DFT results

tetragonal Zr₅RhZn₄ (P4/mmm) was studied in r2SCAN, where its permittivity at 633 nm (ε1) equals 1.0 and its permittivity at 633 nm (ε2) equals 26.

YCuGa2 (Cmcm) was studied in r2SCAN, where its permittivity at 633 nm (ε1) equals -2.0 and its permittivity at 633 nm (ε2) equals 12.

Within r2SCAN, hexagonal ZrPdZn (P-62m) is found to have a permittivity at 633 nm (ε1) of -1.3 and a permittivity at 633 nm (ε2) of 26.

Within r2SCAN, cubic Sc₂CoPd (Fm-3m) is found to have a permittivity at 633 nm (ε1) of -4.2 and a permittivity at 633 nm (ε2) of 13.

cubic FeNiRhCu (F-43m) was studied in r2SCAN, where its permittivity at 633 nm (ε1) equals -0.44 and its permittivity at 633 nm (ε2) equals 38.

La4SI5 (C2/m) was studied in r2SCAN+rVV10, where its permittivity at 633 nm (ε1) equals 0.04 and its permittivity at 633 nm (ε2) equals 4.7.

Within r2SCAN, trigonal YAl₂Si₂ (P-3m1) is found to have a permittivity at 633 nm (ε1) of 7.2 and a permittivity at 633 nm (ε2) of 15.

orthorhombic NbRu₆In₅ (Cmmm) was studied in r2SCAN, where its permittivity at 633 nm (ε1) equals 12 and its permittivity at 633 nm (ε2) equals 19.